First-principles data

TiSe2I2 (space group C2/m, No. 12), on the lattice of ZrSe2I2 / GAM / calculated band-gap energy: 0.67 eV
NiLaO6Cl (space group P312, No. 149) / BLYP (remark: not the ground state) / calculated band-gap energy: 0.56 eV